compound & symmetry & method & result & measured \\
\hline
ScCl$_{3}$ & R$\bar{3}$, rhombohedral & r2SCAN+D3(BJ) & heat of formation -2.48 eV atom⁻¹ & formation enthalpy = -922 kJ/mol (298 K) \\
Cs2PbNpS4 & P2/m & HSE06 & computed band gap 1.81 eV & - \\
La5GaSe8 & I-4 & r2SCAN+rVV10 and r2SCAN & dimensionless Fröhlich coupling strength for electrons 1.69; electron polaron stabilization energy 35 meV; polaron-renormalized electron effective mass 0.94 mₑ; hole Fröhlich coupling constant 1.75; hole-polaron binding energy E$_{b}$ 37 meV; m* (hole polaron) 0.98 mₑ & - \\
In$_{2}$GaTe$_{3}$ & P$\bar{3}$m1, trigonal & HSE06 & computed band gap 0.00 eV & - \\